Calculated properties

Task: estimate the DFT (PBEsol) result for BaGe₂Sn₃ (P6/mmm).
Answer: unit-cell volume (6 atoms) 165.1 Å³

Q: What does DFT (PBEsol) give for Ge₃S₂Se (P-3m1)?
A: The unit-cell volume is 118.9 Å³ and the number of atoms in the cell is 6.

Q: What does DFT (PBE) give for VFeSb (F-43m)?
A: The unit-cell volume (12 atoms) is 194.6 Å³.

Q: What does DFT (PBEsol) give for K₃BaSe₂Br (P4/mmm)?
A: The unit-cell volume is 274.4 Å³ and the number of atoms in the cell is 7.